BaLuSn2SbTeO12 (P3) (temperature: 300) was studied in Boltzmann equation in PET-MAD, on a structure that the potential relaxed and DFT didn't, where its average phonon thermal conductivity at 300 K from Boltzmann transport with an ML potential equals 4.79 W/(m K), its highest principal lattice thermal conductivity at 300 K from the Peierls–Boltzmann equation with a machine-learned force field equals 5.94 W/(m K), its smallest principal value of the MLIP-based BTE lattice thermal conductivity tensor at 300 K equals 2.49 W/(m K), its max-to-min anisotropy ratio of the phonon thermal conductivity at 300 K from BTE calculations with a machine-learned force field equals 2.39, its Tr(κL)/3 of the isotope-pure crystal at 300 K from the phonon Boltzmann equation with an ML interatomic potential equals 4.85 W/(m K) and its average phonon linewidth as a percentage of frequency at 300 K from a BTE calculation with a machine learning potential (MLP) equals 1.07 %.
PbMg4GeV2O12 (I-42d) (temperature: 300) was studied in Boltzmann equation in PET-MAD, on a structure that the potential relaxed and DFT didn't, where its average phonon thermal conductivity at 300 K from Boltzmann transport with an ML potential equals 1.82 W/(m K), its highest principal lattice thermal conductivity at 300 K from the Peierls–Boltzmann equation with a machine-learned force field equals 1.95 W/(m K), its smallest principal value of the MLIP-based BTE lattice thermal conductivity tensor at 300 K equals 1.54 W/(m K), its max-to-min anisotropy ratio of the phonon thermal conductivity at 300 K from BTE calculations with a machine-learned force field equals 1.27, its Tr(κL)/3 of the isotope-pure crystal at 300 K from the phonon Boltzmann equation with an ML interatomic potential equals 1.82 W/(m K) and its average phonon linewidth as a percentage of frequency at 300 K from a BTE calculation with a machine learning potential (MLP) equals 3.55 %.
CuPtF6 (P-1) (temperature: 300) was studied in Boltzmann equation in PET-OMat, on a structure that the potential relaxed and DFT didn't (remark: without scattering by spins), where its average phonon thermal conductivity at 300 K from Boltzmann transport with an ML potential equals 2.26 W/(m K), its highest principal lattice thermal conductivity at 300 K from the Peierls–Boltzmann equation with a machine-learned force field equals 2.72 W/(m K), its smallest principal value of the MLIP-based BTE lattice thermal conductivity tensor at 300 K equals 2.02 W/(m K), its max-to-min anisotropy ratio of the phonon thermal conductivity at 300 K from BTE calculations with a machine-learned force field equals 1.35, its Tr(κL)/3 of the isotope-pure crystal at 300 K from the phonon Boltzmann equation with an ML interatomic potential equals 2.26 W/(m K) and its lattice contribution to the a-axis thermal conductivity at 300 K (MLFF + BTE) equals 2.02 W/(m K).
Cd4Sb4AsP3 (C2) (temperature: 300) was studied in Boltzmann equation in PET-MAD, on a structure that the potential relaxed and DFT didn't, where its average phonon thermal conductivity at 300 K from Boltzmann transport with an ML potential equals 2.25 W/(m K), its Tr(κL)/3 of the isotope-pure crystal at 300 K from the phonon Boltzmann equation with an ML interatomic potential equals 2.26 W/(m K), its average phonon linewidth as a percentage of frequency at 300 K from a BTE calculation with a machine learning potential (MLP) equals 1.66 %, its relative coherence contribution to the lattice thermal conductivity at 300 K (BTE, machine-learned potential) equals 4.43 %, its four-phonon scattering fraction for heat-carrying phonons at 300 K (BTE, MLIP) equals 11.8 % and its phonon mean free path at 50% cumulative lattice thermal conductivity at 300 K (BTE, machine-learning potential) equals 99.2 nm.
Within Boltzmann equation in PET-OMat, on a structure that the potential relaxed and DFT didn't, dicalcium ferrite (Pnma) (temperature: 300) is found to have an average phonon thermal conductivity at 300 K from Boltzmann transport with an ML potential of 3.44 W/(m K), a highest principal lattice thermal conductivity at 300 K from the Peierls–Boltzmann equation with a machine-learned force field of 3.92 W/(m K), a smallest principal value of the MLIP-based BTE lattice thermal conductivity tensor at 300 K of 2.98 W/(m K), a max-to-min anisotropy ratio of the phonon thermal conductivity at 300 K from BTE calculations with a machine-learned force field of 1.32, a Tr(κL)/3 of the isotope-pure crystal at 300 K from the phonon Boltzmann equation with an ML interatomic potential of 3.45 W/(m K) and an average phonon linewidth as a percentage of frequency at 300 K from a BTE calculation with a machine learning potential (MLP) of 3.09 %.
Within Boltzmann equation in PET-MAD, on a structure that the potential relaxed and DFT didn't, KYMg4Se4S2 (P-3m1) (temperature: 300) is found to have an average phonon thermal conductivity at 300 K from Boltzmann transport with an ML potential of 7.04 W/(m K), a highest principal lattice thermal conductivity at 300 K from the Peierls–Boltzmann equation with a machine-learned force field of 9.55 W/(m K), a smallest principal value of the MLIP-based BTE lattice thermal conductivity tensor at 300 K of 2.01 W/(m K), a max-to-min anisotropy ratio of the phonon thermal conductivity at 300 K from BTE calculations with a machine-learned force field of 4.74, a Tr(κL)/3 of the isotope-pure crystal at 300 K from the phonon Boltzmann equation with an ML interatomic potential of 7.43 W/(m K) and an average phonon linewidth as a percentage of frequency at 300 K from a BTE calculation with a machine learning potential (MLP) of 1.00 %.
CuAsS (Pnma) (temperature: 300) was studied in Boltzmann equation in PET-MAD, on a structure that the potential relaxed and DFT didn't, where its average phonon thermal conductivity at 300 K from Boltzmann transport with an ML potential equals 7.50 W/(m K), its highest principal lattice thermal conductivity at 300 K from the Peierls–Boltzmann equation with a machine-learned force field equals 9.22 W/(m K), its smallest principal value of the MLIP-based BTE lattice thermal conductivity tensor at 300 K equals 5.98 W/(m K), its max-to-min anisotropy ratio of the phonon thermal conductivity at 300 K from BTE calculations with a machine-learned force field equals 1.54, its Tr(κL)/3 of the isotope-pure crystal at 300 K from the phonon Boltzmann equation with an ML interatomic potential equals 7.54 W/(m K) and its average phonon linewidth as a percentage of frequency at 300 K from a BTE calculation with a machine learning potential (MLP) equals 2.17 %.